## SrEr2O4 (Pnma), at 300 K
DFT-r2SCAN results
median speed of heat-carrying phonons along the highest-κ direction: 2.1 km/s
median relaxation time of heat-carrying phonons along the highest-κ direction: 6.6 ps